AgCuF$_6$ (silver copper fluoride) (P312), at a temperature of 600 K / DFT-r2SCAN / a-axis phonon thermal conductivity κ$_{ph}$ 3.4 W/m·K / b-direction phonon thermal conductivity k$_{ph}$ 3.4 W/m·K / κ$_{lat}$ (c axis) 5.8 W/m·K
Se$_2$Te (C2), at a temperature of 300 K / r²SCAN+rVV10 / lattice component of thermal conductivity (κ$_l$) 2.1 W/m·K / lattice thermal conductivity κ$_l$ in the absence of isotopic disorder 2.1 W/m·K / κ$_{ph}$ with boundary scattering for 100 nm grains 1.6 W/m·K / phonon thermal diffusivity 1.5 mm²/s / volumetric heat capacity at constant volume 1.39 MJ/(m³ K) / C$_v$-weighted anharmonic phonon linewidth as % of frequency 2.2
kyawthuite (bismuth antimonate) (C2/c), at a temperature of 600 K / DFT-r2SCAN / a-axis phonon thermal conductivity κ$_{ph}$ 2.9 W/m·K / b-direction phonon thermal conductivity k$_{ph}$ 2.0 W/m·K / κ$_{lat}$ (c axis) 3.1 W/m·K
MgFeCr$_4$O$_8$ (magnesium iron chromium oxide) (Cm), at a temperature of 300 K / r²SCAN+U / lattice component of thermal conductivity (κ$_l$) 22 W/m·K / lattice thermal conductivity κ$_l$ in the absence of isotopic disorder 23 W/m·K / κ$_{ph}$ with boundary scattering for 100 nm grains 9.4 W/m·K / phonon thermal diffusivity 7.8 mm²/s / volumetric heat capacity at constant volume 2.86 MJ/(m³ K) / C$_v$-weighted anharmonic phonon linewidth as % of frequency 0.68
magnesium metasilicate perovskite, at a temperature of 600 K / DFT-r2SCAN / a-axis phonon thermal conductivity κ$_{ph}$ 7.4 W/m·K / b-direction phonon thermal conductivity k$_{ph}$ 7.8 W/m·K / κ$_{lat}$ (c axis) 7.8 W/m·K
YScS3 (Pnma), at 300 K / DFT-r2SCAN / a-axis phonon thermal conductivity κ$_{ph}$ 1.3 W/m·K / b-direction phonon thermal conductivity k$_{ph}$ 3.9 W/m·K / κ$_{lat}$ (c axis) 1.7 W/m·K
ErAsTe (Pnma), at 300 K / DFT-r2SCAN / lattice component of thermal conductivity (κ$_l$) 4.3 W/m·K / lattice thermal conductivity κ$_l$ in the absence of isotopic disorder 4.4 W/m·K / κ$_{ph}$ with boundary scattering for 100 nm grains 3.0 W/m·K / phonon thermal diffusivity 2.6 mm²/s / volumetric heat capacity at constant volume 1.63 MJ/(m³ K) / C$_v$-weighted anharmonic phonon linewidth as % of frequency 0.90
VSe$_4$ (vanadium selenide) (C2/c), at a temperature of 300 K / r²SCAN+rVV10 / a-axis phonon thermal conductivity κ$_{ph}$ 6.0 W/m·K / b-direction phonon thermal conductivity k$_{ph}$ 0.74 W/m·K / κ$_{lat}$ (c axis) 1.1 W/m·K
Cs$_2$Ni$_3$S$_4$ (cesium nickel sulfide) (Fmmm), at a temperature of 600 K / DFT-r2SCAN / lattice component of thermal conductivity (κ$_l$) 1.4 W/m·K / lattice thermal conductivity κ$_l$ in the absence of isotopic disorder 1.4 W/m·K / κ$_{ph}$ with boundary scattering for 100 nm grains 1.3 W/m·K / phonon thermal diffusivity 0.83 mm²/s / volumetric heat capacity at constant volume 1.65 MJ/(m³ K) / C$_v$-weighted anharmonic phonon linewidth as % of frequency 3.1
K$_3$P$_{11}$ (potassium phosphide) (Pbcn), at a temperature of 300 K / r²SCAN+rVV10 / a-axis phonon thermal conductivity κ$_{ph}$ 0.54 W/m·K / b-direction phonon thermal conductivity k$_{ph}$ 0.52 W/m·K / κ$_{lat}$ (c axis) 0.49 W/m·K
pyrite-type ZnSe2 (Pa-3), at 300 K / DFT-r2SCAN / lattice component of thermal conductivity (κ$_l$) 1.4 W/m·K / lattice thermal conductivity κ$_l$ in the absence of isotopic disorder 1.4 W/m·K / κ$_{ph}$ with boundary scattering for 100 nm grains 1.1 W/m·K / phonon thermal diffusivity 0.75 mm²/s / volumetric heat capacity at constant volume 1.90 MJ/(m³ K) / C$_v$-weighted anharmonic phonon linewidth as % of frequency 5.7
Sr3MgPdO6 (R-3c), at 600 K / DFT-r2SCAN / a-axis phonon thermal conductivity κ$_{ph}$ 2.5 W/m·K / b-direction phonon thermal conductivity k$_{ph}$ 2.5 W/m·K / κ$_{lat}$ (c axis) 3.5 W/m·K
lithium hexafluoroplatinate(IV) (P4$_2$/mnm), at a temperature of 300 K / DFT-r2SCAN / a-axis phonon thermal conductivity κ$_{ph}$ 3.3 W/m·K / b-direction phonon thermal conductivity k$_{ph}$ 3.3 W/m·K / κ$_{lat}$ (c axis) 3.0 W/m·K
InCr$_2$VO$_6$ (indium chromium vanadium oxide) (R3), at a temperature of 600 K / r²SCAN+U / a-axis phonon thermal conductivity κ$_{ph}$ 5.3 W/m·K / b-direction phonon thermal conductivity k$_{ph}$ 5.3 W/m·K / κ$_{lat}$ (c axis) 5.6 W/m·K
cobalt(II) chromate (Cmcm), at a temperature of 600 K / r²SCAN+U / a-axis phonon thermal conductivity κ$_{ph}$ 5.2 W/m·K / b-direction phonon thermal conductivity k$_{ph}$ 3.6 W/m·K / κ$_{lat}$ (c axis) 3.6 W/m·K
K$_2$NaInAs$_2$ (potassium sodium indium arsenide) (Ibam), at a temperature of 300 K / r²SCAN+rVV10 / lattice component of thermal conductivity (κ$_l$) 1.7 W/m·K / lattice thermal conductivity κ$_l$ in the absence of isotopic disorder 1.7 W/m·K / κ$_{ph}$ with boundary scattering for 100 nm grains 1.3 W/m·K / phonon thermal diffusivity 1.2 mm²/s / volumetric heat capacity at constant volume 1.39 MJ/(m³ K) / C$_v$-weighted anharmonic phonon linewidth as % of frequency 2.2